First-principles data

monoclinic InGaAl3Sb5 [Cm]; DFT (r2SCAN); conventional cell volume (20 atoms): 609.0 Å³
tetragonal Cs2Pb2Cl3I3 [P-4m2]; DFT-PBEsol; conventional cell volume: 425.9 Å³; number of atoms in the cell: 10
orthorhombic CsPbBr3 [Pnma]; DFT-PBEsol; conventional cell volume: 734.2 Å³; number of atoms in the cell: 20
tetragonal InGaPSb [P-4m2]; PET-MAD-S 1.6 (machine-learned potential); conventional cell volume: 217.2 Å³; number of atoms in the cell: 8; volume per atom: 27.15 Å³
orthorhombic In4AsSb3 [Fmm2]; DFT (r2SCAN); conventional cell volume: 1072 Å³; number of atoms in the cell: 32; volume per atom: 33.49 Å³
rhombohedral Mg2GeCuO4 [R3m]; DFT-PBE; conventional cell volume (hexagonal axes, 24 atoms): 253.4 Å³
monoclinic KCuCd3S4 [Cm]; DFT (r2SCAN); conventional cell volume: 436.0 Å³; number of formula units Z: 2
zinc-blende GaP; SCAN; conventional cell volume: 161.4 Å³; number of atoms in the cell: 8
monoclinic ZnSnGeO5 [C2/c]; DFT (r2SCAN); conventional cell volume: 416.7 Å³; number of atoms in the cell: 32
cubic NaHg3 [Pm-3m]; PET-OMAD-S (machine-learned potential); conventional cell volume: 92.77 Å³; number of formula units Z: 1
tetragonal Nb6MoZn [I4/mmm]; HSEsol; conventional cell volume (Z = 2): 268.4 Å³
monoclinic Zr4TiN [C2/m]; DFT (r2SCAN); conventional cell volume (Z = 4): 458.4 Å³; volume per atom: 19.10 Å³
hexagonal KSrAs [P63/mmc]; hybrid DFT (HSE06); conventional cell volume (6 atoms): 181.1 Å³
tetragonal CeBiOS2 [P4/nmm]; r2SCAN+rVV10; conventional cell volume: 217.0 Å³; number of formula units Z: 2
Pd2AuGa4 [C2/m]; DFT (r2SCAN); conventional cell volume: 241.8 Å³; number of atoms in the cell: 14; volume per atom: 17.27 Å³
tetragonal Dy2Au2Sn [P42/mnm]; DFT (r2SCAN); conventional cell volume (Z = 4): 462.0 Å³; volume per atom: 23.10 Å³